Calculated properties

| formula | space group | case | functional | remark | magnetic moment per atom [Bohr magnetons per atom] |
|---|---|---|---|---|---|
| Sc₄Fe₂In₅ | P2/m | - | r2SCAN | - | 0.24 |
| Co₃PdNi₈ | C2/m | - | PBEsol | - | 0.87 |
| LaFeSnO5 | C2/c | - | r²SCAN+U+rVV10 | - | 0.00 |
| Mg₃MnCo₂ | Fd3̄m | - | r2SCAN | - | 0.00 |
| C12H8CuMo3N4O11 | P-1 | - | r²SCAN+rVV10 | - | 0.00 |
| TiMnFe₄ | F4̄3m | applied [001]–[110] shear of +1.12% | MS0 | doubtful | 1.70 |
| PtRhCo₈ | P2₁/m | SL with (m, n) = (2, 2) | r2SCAN | - | 1.61 |
| Am₂O₂(CO₃) | Cmcm | - | r2SCAN | - | 1.50 |
| NbMo | Pm-3m | - | r2SCAN | - | 0.00 |
| NiMnO2F2 | P2/c | - | r²SCAN+U | - | 0.00 |
| CrSn2O6 | P42/mnm | - | r²SCAN+U+rVV10 | the magnetic order is undecided | 0.22 |
| In3TaO7 | P-1 | - | HSE06 | - | 0.00 |